* triclinic C4H10O (#1), at 6 GPa: DD-PBE0 computed smallest direct gap 10.08 eV
* ZnO, -0.8% biaxial strain in the (10-10) plane: GLLB-SC computed smallest direct gap 2.313 eV; vs experimental value: unstrained ZnO (wurtzite, P63mc): band gap = 3.4 eV (300 K)
* GeS2 (I-42d), +2.4% biaxial strain in the (110) plane, other dimensions held: HISS computed smallest direct gap 4.520 eV, energy relative to the unstrained cell 5.477 meV/atom, mean in-plane stress, positive in tension 1.455 GPa
* tetragonal ordered RbNa0.5Li0.5S (#115): DD-r2SCANH computed smallest direct gap 4.970 eV